Computed values

cesium zinc antimonide (CsZnSb) (R3m, rhombohedral) was studied in r2SCAN meta-GGA, where its cell volume V (hexagonal axes, 9 atoms) equals 341.6 Å³. Within r2SCAN meta-GGA, yttrium gold germanide (Y₃Au₄Ge₄) (Immm, orthorhombic) is found to have a unit cell volume (Z = 2) of 455.6 Å³. lithium copper fluoride (LiCu₂F₆) (P321, trigonal) was studied in SevenNet-0 (machine-learned potential), where its cell volume (Z = 1) equals 98.40 Å³ and its volume per atom equals 10.93 Å³. zinc-blende gallium monoarsenide (F4̄3m, cubic) was studied in PET-OMat-S (machine-learned potential), where its conventional cell volume equals 190.6 Å³, its number of formula units Z equals 4 and its volume per atom equals 23.83 Å³.